Formula & Symmetry & Functional & La 5d orbital occupancy per atom & Barycentre of the filled part of the La 5d band referenced to the Fermi energy [eV] & La 4f orbital occupancy per atom & Barycentre of the filled part of the La 4f band referenced to the Fermi energy [eV] & Mn 3d orbital occupancy per atom & Barycentre of the filled part of the Mn 3d band referenced to the Fermi energy [eV] \\
\hline
La$_2$MnNiGe$_4$ & Amm2 & r2SCAN & 2.2 & -2.68 & 0.2 & -1.74 & 5.6 & -3.18 \\